Simulation summary

formula  space group  case  method  remark  result
BaAuGe₂  Cmcm  -  r²SCAN  -  computed energy gap including spin-orbit interaction 0.00 eV
TiS₃  P2₁/m  electrons as charge carriers  r2SCAN + spin-orbit coupling  The undoped crystal's own electrons and holes change the coefficient by 10 μV/K or more up to 10¹⁹ per cm³ at 600 K and up to 10¹⁹ at 900 K, and the second set's often at heavier doping and lower temperature too. Those values, of which some even have their sign reversed, hang on the gap, and on giving electrons and holes the same relaxation time. r2SCAN usually makes a gap too narrow. HSE06 gives these bands a gap of 1.08 eV  Seebeck coefficient (1e+18 cm⁻³ doping, 900 K) 18 μV K⁻¹; Seebeck coefficient (1e+19 cm⁻³ doping, 900 K) -155 μV K⁻¹; Seebeck coefficient (1e+20 cm⁻³ doping, 900 K) -267 μV K⁻¹; Seebeck coefficient (1e+21 cm⁻³ doping, 900 K) -117 μV K⁻¹